DFT results

formula & symmetry & case & experimental value & functional & remark & result \\
\hline
CdHgSe$_{2}$ & I$\bar{4}$2d & (101)-oriented surface, outermost layer half a plane of Hg, subsurface Se and Hg, from the bulk band edges & - & HSE & - & E$_{vac}$ − E$_{VBM}$ 6.26 eV \\
AsInTeZn & R3m & - & - & r²SCAN+rVV10 & - & E$_{f}$ -0.44 eV atom⁻¹ \\
Gd2PtGe2 & C2/m & u: 4.0, double counting: fixed, bands: pbesol, kelvin: 600 & - & PBEsol+DMFT at 600 K with U = 4 eV and a fixed double counting & - & magnetic-ion contribution to the states at the poorer edge of the DMFT gap (0 if there is no gap or a wide band sets it) 0.00 % \\
Ge in place of Si at the interface of Y3Si5(0001) on Si(111) & - & 0.65×10¹⁴ per cm² & - & r²SCAN & an idealized interface; this method failed its lab check & solute segregation energy ΔE$_{seg}$ referenced to a bulk-like site in Si -0.15 eV; interfacial segregation energy relative to bulk Y$_{3}$Si$_{5}$ -0.01 eV; Δφ$_{Bn}$, doped minus clean interface 0.00 eV \\
Y2NiTiO6 & P21/c & - & - & r²SCAN+U & - & magnetic moment 0.00 μB/atom \\
HLiMnO$_{5}$P & P$\bar{1}$ & - & - & HSE & - & maximum absolute local magnetic moment on Mn (atomic-sphere integration) 3.38 μ_B \\
bixbyite O$_{3}$Y$_{2}$ & - & diffusion of O-site S via O vacancies, q = 0 & - & HSE & At the highest saddle the closed shell isn't the lowest electronic state & 3D migration energy barrier E$_{m}$ 2.52 eV; max. E$_{TS}$ over solute jumps 2.25 eV \\
Ni$_{5}$Ti & Cmmm & - & - & MEAM (force field) & - & Hill-averaged shear modulus G$_{H}$ 92.09 GPa; Young's modulus E in the Hill approximation 232.7 GPa; Poisson's ratio (Hill) 0.264; polycrystalline longitudinal sound velocity 5.947 km s⁻¹; transverse sound velocity v$_{t}$ of the polycrystalline aggregate 3.370 km s⁻¹; Debye temperature from elastic wave velocities 492.1 K \\
Br$_{2}$InRb & P4/mmm & - & - & r²SCAN+rVV10 & - & E$_{f}$ -1.32 eV atom⁻¹ \\
fluorite-type BaF$_{2}$ & - & (110)-oriented surface & BaF2 (Fm-3m): surface energy 0.28 J/m² (single crystal, solid-vapour) & r²SCAN & - & surface formation energy 0.46 J/m2 \\
TaNb2Rh & Ama2 & - & - & r²SCAN & - & average interband ε₂ between 800 and 2500 nm 65 \\
O$_{7}$P$_{2}$Th & Pa$\bar{3}$ & - & - & r²SCAN & - & magnetic moment 0.00 μB/atom \\
hexagonal GaS & - & -2.25% uniaxial strain along [0001], other dimensions held & - & r²SCAN+D3(BJ) & - & strain energy E$_{s}$ 1.429 meV per atom; tension-positive uniaxial stress -0.812 GPa \\
GaP$_{2}$Sc$_{6}$ & Immm & - & - & r²SCAN & - & D(E$_{F}$) 0.63 per eV per atom \\
Ba$_{2}$O$_{12}$Pt$_{3}$Rh & R$\bar{3}$m & - & - & HSE & - & calculated band gap 0.00 eV \\
NbO$_{6}$Ti$_{2}$ & P$\bar{3}$1m & - & - & r²SCAN+U & - & magnitude of the Nb quadrupole coupling constant 13.9 MHz; max. NQR freq. (Nb) 2.32 MHz; main component V$_{zz}$ of the EFG tensor at O -3.03 ×10²¹ V/m²; O quadrupolar asymmetry parameter η$_{Q}$ 0.67; magnitude of the O quadrupole coupling constant 1.87 MHz; max. NQR freq. (O) 0.524 MHz \\
AuNaO$_{2}$ & Cmcm & Ni replacing Au, 1 in 8 & - & r²SCAN+rVV10 & - & cell spin magnetic moment 1 μ_B; largest local spin magnetic moment μ$_{spin}$ 0.672 μ_B \\
LiGaGeO4 & P4122 & - & - & r²SCAN & - & theoretical density 5.31 g/cm³; ΔE vs. competing phases 18 meV per atom; cohesion energy 4.86 eV atom⁻¹ \\
AgCo$_{2}$CuNi$_{12}$ & Cmmm & - & - & GGA-PBEsol & - & E$_{f}$ 0.09 eV atom⁻¹ \\
CdHg3Te4 & Pmm2 & - & - & GGA-PBEsol & without LO-TO splitting & highest Γ-point phonon frequency 149 1/cm \\
CuPt$_{6}$Sb & P4/mmm & P4/mmm order with 33% unlike pairs & - & vdW-DF3-opt1 & - & average DOS within approximately ±0.4 eV of the Fermi level 0.759 states/eV per atom \\
AgSbSi & R3m & - & - & GGA-PBEsol & without LO-TO splitting & highest Γ-point phonon frequency 408 1/cm \\
InGaB2N4 & I-42m & +1.6% uniaxial strain along [001] & - & r²SCAN & - & lattice parameter a 4.068 angstrom; lattice constant c 8.976 angstrom; theoretical density 5.863 g/cm³; ⟨d$_{NN}$⟩ 1.753 angstrom; distance from boron to the closest atom in its first coordination shell 1.666 angstrom; d$_{max}$ from B to its first coordination shell 1.666 angstrom \\
Heusler GaNi$_{2}$Ti & Fm$\bar{3}$m & - & - & r²SCANh & - & m$_{spin}$(Ni) 0.23 μ_B; m$_{spin}$(Ti) 0.17 μ_B \\